1. HoGaO3 (Pnma): r2SCAN+U (on a learned potential's structures, which DFT didn't relax again where its forces were small, with any size correction from that potential's own relaxations) activation barrier for oxygen vacancy migration in three dimensions 0.81 eV